crystal	space group	functional	result
dichromium boride	C2/m	r2SCAN meta-GGA	average atomic basin volume of chromium from Bader analysis 9.7 Å^3; average atomic basin volume of boron from Bader analysis 8.6 Å^3
CaTiPt2Zn	I-4m2	r2SCAN meta-GGA	average atomic basin volume of calcium from Bader analysis 13.5 Å^3; average atomic basin volume of titanium from Bader analysis 11.0 Å^3; average atomic basin volume of platinum from Bader analysis 28.1 Å^3; average atomic basin volume of zinc from Bader analysis 14.6 Å^3
C10H6Cu3N16O4	P21/c	r2SCAN+rVV10	average atomic basin volume of copper from Bader analysis 10.2 Å^3; average atomic basin volume of carbon from Bader analysis 8.1 Å^3; average atomic basin volume of oxygen from Bader analysis 15.0 Å^3; average atomic basin volume of nitrogen from Bader analysis 13.4 Å^3; average atomic basin volume of hydrogen from Bader analysis 5.3 Å^3
C22H26O4	P-1	r2SCAN+rVV10	average atomic basin volume of carbon from Bader analysis 10.1 Å^3; average atomic basin volume of hydrogen from Bader analysis 6.7 Å^3; average atomic basin volume of oxygen from Bader analysis 15.5 Å^3
ScBC	P63/mmc	r2SCAN meta-GGA	average atomic basin volume of scandium from Bader analysis 9.5 Å^3; average atomic basin volume of boron from Bader analysis 5.1 Å^3; average atomic basin volume of carbon from Bader analysis 12.2 Å^3
Sc2RuZn	P4/mmm	r2SCAN meta-GGA	average atomic basin volume of scandium from Bader analysis 11.0 Å^3; average atomic basin volume of ruthenium from Bader analysis 24.9 Å^3; average atomic basin volume of zinc from Bader analysis 22.9 Å^3
NaY(PO4)F	C2/m	r2SCAN meta-GGA	average atomic basin volume of sodium from Bader analysis 8.6 Å^3; average atomic basin volume of yttrium from Bader analysis 11.8 Å^3; average atomic basin volume of phosphorus from Bader analysis 2.7 Å^3; average atomic basin volume of oxygen from Bader analysis 14.9 Å^3; average atomic basin volume of fluorine from Bader analysis 13.6 Å^3
Rb2PbIn2O6	C2/m	r2SCAN meta-GGA	average atomic basin volume of rubidium from Bader analysis 24.3 Å^3; average atomic basin volume of lead from Bader analysis 14.4 Å^3; average atomic basin volume of indium from Bader analysis 12.3 Å^3; average atomic basin volume of oxygen from Bader analysis 15.6 Å^3